Calculated properties

Calculations on SrCa2In2N4 [P21/m] with hybrid DFT (HSE06) yield a heat of formation of -0.5 eV atom⁻¹. With DFT (r2SCAN), we obtain for C$_{Si}$ in Si$_{33.33}$O$_{66.67}$ glass (at.%) (site average, E$_{F}$ − E$_{V}$ = 0, elemental references: C (graphite), Si) (remark: the same calculation in HSE06 failed its lab check; a learned potential made the glass) a formation energy E^f[X^q] at q = +1 of 6.77 eV, a formation energy E^f[X^q] at q = 0 of 6.84 eV, a formation energy E^f[X^q] at q = -1 of 13.01 eV and a formation energy E^f[X^q] at q = -2 of 18.52 eV. With DFT (r2SCAN), we obtain for rhombohedral As$_{3}$CsO$_{12}$Sn$_{2}$ [R$\bar{3}$c] an average electron effective mass of 0.35 m_e. With rMS-RPBEl, we obtain for β-dichromium nitride [P$\bar{3}$1m] (-0.8% axial strain in the [0001] direction) a density of states within about 0.2 eV of the Fermi energy of 1.007 states/eV per atom, an E$_{strained}$ − E$_{unstrained}$ of 0.177 meV/atom and a uniaxial stress (+ tensile, − compressive) of -1.608 GPa. With r²SCAN+rVV10, we obtain for bilayer TaSe$_{2}$Cl$_{2}$ (remark: this method failed a lab check: work of separation) a work of adhesion of 0.231 J m⁻². Calculations on monoclinic Ga$_{2}$Pd$_{3}$Sr$_{2}$ [C2/m] with DFT (r2SCAN) yield an ω$_{p}$ of 4.16 eV, a Fermi velocity v$_{F}$ (rms) of 5.67 ×10⁵ m/s, an interconnect figure of merit ρλ of 17.5 ×10⁻¹⁶ Ω m², a minimum unscreened plasma frequency of 2.54 eV, a highest plasma frequency ω$_{p}$ in any direction of 4.99 eV and a ρλ product along the best axis of 13.5 ×10⁻¹⁶ Ω m². Calculations on monoclinic La$_{2}$Ni [C2/m] with DFT (r2SCAN) yield a bulk modulus under hydrostatic loading of 31.5 GPa. With DFT (PBEsol), we obtain for HfMnCoRh [F-43m] (+1% uniaxial strain along [001]) a density of states within about 0.2 eV of the Fermi energy of 0.526 states/eV per atom, an average electron speed at the Fermi level of 3.120 10⁵ m/s, an electron spin polarization in an energy window around E$_{F}$ of 7.25 %, a largest local spin magnetic moment μ$_{spin}$ of 3.428 μB, an E$_{strained}$ − E$_{unstrained}$ of 0.245 meV/atom and a uniaxial stress (+ tensile, − compressive) of 0.598 GPa.